First-principles data

crystal & symmetry & theory & remark & result \\
\hline
BaAu & Pnma & BEEF-vdW & - & conventional cell volume (8 atoms) 282.7 Å³ \\
monoclinic lead manganese fluoride Pb$_2$MnF$_6$ & C2/m & DFT-r2SCAN & - & cell volume (Z = 2) 267.7 Å³; volume per atom 14.87 Å³ \\
tetragonal intermetallic Pr$_5$Pt$_2$Bi & I4/mcm & DFT-r2SCAN & - & unit cell volume (32 atoms) 944.3 Å³ \\
cubic ordered Cd$_{0.25}$Zn$_{0.75}$Te & P-43m & HSEsol & - & volume of the unit cell (8 atoms) 235.3 Å³ \\
rhombohedral HInO$_2$ & R3m & DFT-PBEsol & - & unit cell volume (hexagonal axes, 12 atoms) 130.0 Å³ \\
CsMgAuSe2 & Cmme & r2SCAN+SOC & - & unit cell volume (20 atoms) 603.1 Å³; volume per atom 30.15 Å³ \\
beta-cristobalite silica & I-42d & rigid-ion Morse (force field) & doubtful & unit cell volume 204.1 Å³; number of formula units Z 4; volume per atom 17.01 Å³ \\
Ba2PtCu & P21/m & BEEF-vdW & - & unit-cell volume 255.6 Å³; number of atoms in the cell 8 \\
In4AsPSb2 & Cm & BEEF-vdW & - & volume of the unit cell (16 atoms) 523.0 Å³ \\
tetragonal NaLaPI & P4/mmm & PET-OMat-S (machine-learned potential) & - & unit cell volume 121.8 Å³; number of atoms in the cell 4 \\
rhombohedral cesium nickel telluride CsNi$_2$Te$_3$ & R-3m & r2SCAN+rVV10 & - & unit cell volume (hexagonal axes, 36 atoms) 1065 Å³ \\
tetragonal sodium carbide & I4$_1$/acd & DFT-PBEsol & - & unit cell volume 560.1 Å³; number of atoms in the cell 32 \\
orthorhombic C$_2$H$_3$N$_5$O$_2$ & P2$_1$2$_1$2$_1$ & rVV10 & - & unit-cell volume 456.7 Å³; number of atoms in the cell 48 \\
PbN3I & P21/m & PET-OMAD-S (machine-learned potential) & - & unit cell volume (Z = 2) 198.1 Å³ \\
cubic tin silicide Sn$_5$Si$_3$ & P-43m & PET-OMat-S (machine-learned potential) & - & unit cell volume 240.4 Å³; number of formula units Z 1 \\
PdAu8 & I4/mmm & DFT-r2SCAN & - & cell volume V 309.6 Å³; number of formula units Z 2 \\
Cd3HgMgSe5 & Cm & DFT-r2SCAN & - & conventional cell volume (40 atoms) 1138 Å³ \\
rhombohedral strontium nickel oxide Sr$_3$NiO$_4$ & R-3c & rigid-ion Morse (force field) & - & volume of the conventional unit cell (hexagonal axes, 48 atoms) 771.2 Å³ \\
SrTaN2 & P21/m & r2SCAN+rVV10 & - & volume of the conventional unit cell 122.0 Å³; number of formula units Z 2 \\
cubic intermetallic RuNiAgAl & F-43m & SevenNet-0 (machine-learned potential) & - & cell volume (Z = 4) 227.5 Å³ \\
Sr2CaMoO6 & P21/c & DFT-r2SCAN & - & unit cell volume (20 atoms) 276.0 Å³ \\
monoclinic barium phosphide BaP$_2$ & P2$_1$/c & r2SCAN+rVV10 & - & unit cell volume (18 atoms) 479.3 Å³; volume per atom 26.63 Å³ \\
hexagonal zirconium molybdenum sulfide ZrMoS$_4$ & P-6m2 & r2SCAN+rVV10 & - & volume of the unit cell 121.2 Å³; number of formula units Z 1 \\
rhombohedral palladium platinum selenide Pd$_3$PtSe$_8$ & R-3 & DFT-PBEsol & - & cell volume V (hexagonal axes, 36 atoms) 694.8 Å³; volume per atom 19.30 Å³ \\